Q: What does r2SCAN give for Ta2Ru3Ga in No. 65?
A: The unscreened free-electron (Drude) plasma energy is 3.65 eV, the minimum unscreened plasma energy over polarizations is 1.68 eV, the lowest plasmon excitation energy is 22.62 eV, the solar absorptance αs (opaque) is 47 %, the T_vis of a 10 nm film is 17 % and the hyperbolic bandwidth is 0.00 eV.

Q: What does HSE06 give for (OF2)(SF6) in No. 1?
A: The calculated lowest direct bandgap is 6.32 eV.

Task: estimate the r2SCAN+U result for Sr2GdMoO6 in P21/c.
Answer: stiffness coefficient c46 7.9 GPa

Task: estimate the r2SCAN result for PdPtAuZn in No. 139.
Answer: single-crystal elastic constant C33 202.6 GPa, single-crystal elastic constant C44 77.79 GPa, Poisson's ratio (Hill) 0.385, longitudinal wave velocity of the polycrystalline aggregate 3.944 km s⁻¹, transverse wave speed cT in a polycrystalline solid 1.708 km s⁻¹ and θD^el 232.1 K